Calculated properties

We ran r2SCAN meta-GGA on Rh6Al19 in C2/m and found that its volume of the conventional unit cell is 1567 Å³ and its number of formula units Z is 4.
When AlFeMn2 in #123 is calculated with DFT-LDA, the volume of the conventional unit cell is 44.16 Å³ and the number of formula units Z is 1.
When Ni3As2Te2 in #12 is calculated with r2SCAN meta-GGA, the unit cell volume is 246.9 Å³ and the number of formula units Z is 2.
We ran HSE06 hybrid DFT on SrZnSi in P63/mmc and found that its volume of the conventional unit cell (Z = 2) is 144.7 Å³ and its volume per atom is 24.11 Å³.
We ran GGA-PBEsol on RuCaO3 in #63 and found that its cell volume V (20 atoms) is 218.7 Å³.
We ran PET-OMat-S (machine-learned potential) on InNi4Gd in #216 and found that its conventional cell volume (Z = 4) is 352.8 Å³.
When LiPt2AlO6 in R3 is calculated with r²SCAN+rVV10, the volume of the conventional unit cell (hexagonal axes, Z = 3) is 298.2 Å³ and the volume per atom is 9.940 Å³.
We ran PET-OMAD-S (machine-learned potential) on Ta2NbGe6 in C222 and found that its cell volume V (Z = 2) is 284.9 Å³.